First-principles data

We ran r2SCAN+rVV10 on rhombohedral Ge4As2Te7 (0001) deposited on trigonal BaMg2Sb2 (0001) and found that its work of separation W_sep is 0.49 J m⁻², its d_min (film–substrate) is 2.96 Å and its interface dipole is 0.09 eV.
We ran HSE06 + SOC on p-type transport in Al3CuAs2Se2 in P-4m2 and found that its largest ratio of power factor to scattering time at 300 K is 10 ×10¹⁰ W/(m K² s), its largest ratio of power factor to scattering time at 600 K is 28 ×10¹⁰ W/(m K² s) and its largest ratio of power factor to scattering time at 900 K is 46 ×10¹⁰ W/(m K² s).
We ran AM05 on neutral H at an interstitial site (H_i) in NiCoLa in P-6m2 (vs. pure elements, 24 atoms/cell) (remark: doubtful: it includes the strain energy of another functional's geometry) and found that its energy of formation is -0.4 eV.
When Sn incorporated on the Ga sublattice (SnGa) in GaNb2C MAX phase in P6_3/mmc (1 out of 8) is calculated with DFT-LDA, the average DOS within approximately ±0.4 eV of the Fermi level is 0.427 states/eV per atom.
When Cl on O's site in SrSeO3 in P21/c (site 4e at 0.35 -0.06 0.77, in the growth that favours it most) is calculated with r2SCAN+rVV10 with HSE06 band edges, the defect formation energy at the valence band maximum (q = +1) is -0.31 eV, the defect formation energy at the valence band maximum (q = 0) is 2.17 eV and the defect formation energy at the valence band maximum (q = -1) is 5.26 eV.
We ran r2SCAN+U shifted to the HSE06 gap on V3ZrO9 in Cc and found that its theoretical blueshift of the absorption onset from the bandgap is 0.28 eV, its photon energy hν at the 10 per micron onset of direct absorption is 2.31 eV, its α_dir(589 nm) is 4.4 per μm and its ideal PCE at 0.5 μm absorber thickness (direct transitions only) is 19.1 %.
When Al8MoHf3 in R3m is calculated with r2SCAN meta-GGA, the Al–Al nearest-neighbor distance is 2.58 Å, the Hf–Al nearest-neighbor distance is 2.99 Å and the Mo–Al nearest-neighbor distance is 3.02 Å.
When Pd2TbSi in Pnma is calculated with r2SCAN meta-GGA, the ⟨ε_2^inter⟩ (800–2500 nm) is 32.
When Ga4IrZr in Cmcm is calculated with r2SCAN meta-GGA, the theoretical E_gap is 0.0 eV.
When CuSiAsS in R3m is calculated with GGA-PBEsol (remark: doubtful: the gap is so narrow that the bands may be crossed or inverted), the theoretical minimum vertical band gap is 0.313 eV.
We ran r2SCAN+rVV10 on HgBeTe2 in Cm and found that its elastic stiffness C46 is 6.4 GPa.
When BiSnGa2 in P2_1/m is calculated with r2SCAN+rVV10, the average Bader charge of Ga is -0.01 e, the average Bader charge of Sn is 0.06 e and the average Bader charge of Bi is -0.03 e.